Simulation summary

Compound, Space group, System, Method, Result
tetragonal AsGa2LiSe2, "I-4m2, no. 119", -, r2SCAN+rVV10, shear modulus 25 GPa; Young's modulus 65 GPa
monoclinic As2FeO6, "C2/m, no. 12", -, r2SCAN+U and HSE06, electronic permittivity 3.75; ionic permittivity 6.64; refractive index 1.94; birefringence 0.152; reflectance below the gap 0.102; electronic polarisability 10.5 Å³ per formula unit
tetragonal H7Mg2Sm, "P41212, no. 92", -, r²SCAN, bulk over shear modulus 1.46; longitudinal sound speed 5.93 km/s; transverse sound speed 3.55 km/s; mean sound speed 3.93 km/s; Debye temperature 563 K; minimum lattice thermal conductivity 1.7 W/(m K)
monoclinic Cu3K3Nb2S8, "C2/c, no. 15", -, r2SCAN+rVV10, elastic constant (C46) 3.1 GPa
monoclinic tristrontium uranate, "P21/c, no. 14", -, r²SCAN, elastic constant (C11) 168 GPa; elastic constant (C12) 79.3 GPa; elastic constant (C13) 67.0 GPa; elastic constant (C22) 180 GPa; elastic constant (C23) 65.2 GPa; elastic constant (C33) 150 GPa
tetragonal CoMnSe2, "P-4m2, no. 115", -, r2SCAN+rVV10, layer work function 5.05 eV; layer net moment 2 μB per formula unit; layer thickness between outermost nuclei 2.82 Å; layer strain when freed -0.8 %; layer spacing in the crystal 5.29 Å; shortest contact between layers 3.82 Å
orthorhombic GaSr2Te5Y, "Cmc21, no. 36", -, r2SCAN with spin–orbit coupling, valence spin splitting 0.00 meV; valence spin splitting coefficient α 0.11 eV Å; conduction spin splitting 14 meV; conduction spin splitting coefficient α 0.71 eV Å
tetragonal MnSnZn, "P4/nmm, no. 129", using the MnZnGe cell parameters, SevenNet-0 (machine-learned potential), lowest optical phonon at the zone centre (negative if imaginary) 97.88 cm⁻¹
monoclinic Dy2O5V, "P21/c, no. 14", -, r2SCAN+U and HSE06, strongest infrared line 702 cm-1; strongest infrared line's intensity 1548 km/mol; total infrared intensity 7962 km/mol; highest polar longitudinal frequency 862 cm-1
IrPtGe6S2, P-1, -, r²SCAN, "electrons per atom (filled shells, Ir 5d) 8.1; band centre from the Fermi level (filled shells, Ir 5d) -3.15 eV; electrons per atom (filled shells, Pt 5d) 8.9; band centre from the Fermi level (filled shells, Pt 5d) -4.04 eV; electrons per atom (filled shells, Ge 4s) 1.6; band centre from the Fermi level (filled shells, Ge 4s) -8.19 eV"
orthorhombic As3Ba3Pd2, "Cmcm, no. 63", -, r2SCAN+rVV10, permittivity at 633 nm (ε1) 7.4; permittivity at 633 nm (ε2) 11
DyRhGe, Pnma, -, r²SCAN, interband ε2 (0.5 eV) 36; interband ε2 (0.75 eV) 34; interband ε2 (1 eV) 31; interband ε2 (1.25 eV) 23; interband ε2 (1.5 eV) 18; interband ε2 (2 eV) 15
monoclinic F8In2Sr, "C2/m, no. 12", -, r²SCAN, elastic constant (C44) 32.5 GPa; elastic constant (C55) 52.9 GPa; elastic constant (C66) 9.5 GPa; elastic constant (C15) -4.4 GPa; elastic constant (C25) -15.6 GPa; elastic constant (C35) -16.2 GPa
cubic Cl6Fr2Np, "Fm-3m, no. 225", -, r2SCAN+U, site moments (Np) 2.87 μB
orthorhombic GaInTiZn, "Pmmm, no. 47", -, r²SCAN, shear modulus 62.9 GPa; Young's modulus 157 GPa; Poisson ratio 0.25; density 7.40 g/cm³; hydrostatic bulk modulus 104 GPa; universal anisotropy index 0.02
Hf3TiO8, I-42m, "Ti 2p core level, reference: titanium, in space group 194", r²SCAN, binding energy from the valence band top 455.07 eV; binding energy shift 1.27 eV; initial state part of the shift -0.69 eV; screening part of the shift 1.96 eV
rhombohedral As2C2Zr3(0001) surface, "R-3m, no. 166", -, PBEsol, work function 5.47 eV
orthorhombic MgS3Zn2, "Imm2, no. 44", "S(Zn), defect formation energy minimized over growth conditions", r2SCAN with HSE06 band edges, formation energy with Fermi level in mid gap 2.35 eV
Pd3AgBi, P21/m, -, r²SCAN, mean Bader basin volume (Pd) 16.9 Å³; mean Bader basin volume (Ag) 16.2 Å³; mean Bader basin volume (Bi) 19.5 Å³
C8H12CdN6O4S2, P21/c, -, r2SCAN+rVV10, bulk modulus 23 GPa
Ba2Cu7(AsO4)6, P-1, -, r²SCAN, "rms displacement at 298 K (Ba, a) 0.092 Å; rms displacement at 298 K (Ba, b) 0.104 Å; rms displacement at 298 K (Ba, c) 0.079 Å; rms displacement at 298 K (Cu, a) 0.090 Å; rms displacement at 298 K (Cu, b) 0.107 Å; rms displacement at 298 K (Cu, c) 0.086 Å"
WMo3Se8, P-6m2, -, r2SCAN+rVV10, bulk over shear modulus 1.42; longitudinal sound speed 3.64 km/s; transverse sound speed 2.19 km/s; mean sound speed 2.43 km/s; Debye temperature 263 K; minimum lattice thermal conductivity 0.59 W/(m K)
tetragonal Cu2HfSi2, "P4/nmm, no. 129", -, r²SCAN, density 8.38 g/cm³; energy above competing phases 46 meV/atom; cohesive energy 5.07 eV/atom; states at Fermi level 0.32 per eV per atom
cubic CrV, "Pm-3m, no. 221", using the VMo cell parameters, r²SCAN, net magnetic moment 0.00 μB/atom